Computed values

[r²SCAN] YCu (space group Pm-3m), element: H: avg. E_bind of interstitial H = 0.53 eV per atom, ΔV/V_0 on H insertion = 2.2 %, moles of H atoms taken up per mole of host formula units = 1, energy above competing phases after full H insertion = 196 meV atom⁻¹, hydrogen-induced volume expansion per H atom = 0.9 Å3